Sn2SbAs (R3m) | r²SCAN+rVV10 | interband ε2 (3 eV) 15 | interband ε2 (5 eV) 4.8
Mo4Cr3 (I4/mmm), (100)-oriented surface, 6.0 Å thick film | r²SCAN+rVV10 | surface energy 3.70 J/m²
chromium nitride (Immm) | r²SCAN+SOC | orbital moments (spins along b, Cr) -0.022 μB
MgSe3 (P-1), non-spin-polarized | r²SCAN+rVV10 | formation energy -0.63 eV per atom
CaMnOS (Pnma) | r2SCAN | magnetic moment 0.00 μB per atom
Ba2GdUO6 (C2/m) | r²SCAN+U | magnetic moment 0.80 μB per atom
UCo2Ge2 (I4/mmm), under biaxial strain of +0.8% in the (001) plane | OFR2 (remark: doubtful: the run may have ended in a false, metastable or unconverged electronic or spin state) | density of states within about 0.2 eV of the Fermi level 0.836 states/eV per atom | spin polarisation near the Fermi level 14.21 % | largest spin moment on one atom 1.966 μB
Y3MnGa3Ge2 (P-62m) | r2SCAN | resistivity times mean free path along worst axis 38.1 ×10⁻¹⁶ Ω m²